Simulation summary

With r2SCAN, we obtain for double perovskite Ba2NiMoO6 (space group Fm-3m) a unit cell volume of 521.6 Å³, a number of formula units Z of 4 and a volume per atom of 13.04 Å³.
Calculations on cubic cadmium(II) sulfide (space group F4̄3m, no. 216) with r2SCAN yield a unit-cell volume of 203.6 Å³ and a number of atoms in the cell of 8.
With r2SCAN, we obtain for ZrNi2Rh (space group P4/mmm) a volume of the conventional unit cell (4 atoms) of 54.76 Å³.
Calculations on Al7TiV7BO28 (space group P1) with HSE06 yield a unit-cell volume of 478.7 Å³ and a number of formula units Z of 1.
With MACE-MPA-0 (machine-learned potential), we obtain for tetragonal Sr₂MgRhO₆ (space group I4/m, no. 87) (remark: not the ground state) a conventional cell volume (20 atoms) of 253.9 Å³ and a volume per atom of 12.70 Å³.
With HSE06, we obtain for benitoite-type BaSnSi₃O₉ a conventional cell volume of 390.6 Å³ and a number of atoms in the cell of 28.
Calculations on tetragonal Sr₂Rh₄SnGe₃ (space group P4̄m2, no. 115) with r2SCAN yield a unit cell volume of 194.8 Å³ and a number of atoms in the cell of 10.
Calculations on monoclinic Zr₆Al₂GaN₃ (space group C2/m, no. 12) with PET-OMat-S (machine-learned potential) yield a cell volume V (Z = 2) of 395.8 Å³.
With r²SCAN+rVV10, we obtain for cubic Ag₄SCl₂ (space group Fd3̄m, no. 227) a unit cell volume (Z = 8) of 1295 Å³.
Calculations on montroydite (mercury oxide) with LDA yield a volume of the conventional unit cell (8 atoms) of 114.0 Å³ and a volume per atom of 14.25 Å³.
With PBE, we obtain for hexagonal Ti₂Ga (space group P6₃/mmc, no. 194) a cell volume V of 97.26 Å³ and a number of atoms in the cell of 6.
Calculations on tetragonal Ir₂PdSi₂ (space group P4/mbm, no. 127) with PBEsol yield a cell volume of 135.6 Å³, a number of formula units Z of 2 and a volume per atom of 13.56 Å³.